[r2SCAN] Sr₂Rh₅Sn₄ (space group Fmmm): Fermi-level density of states = 0.46 per eV per atom
[r2SCAN] Zr₃NiRh₂Al₃ (space group P-62m): Fermi-level density of states = 0.49 per eV per atom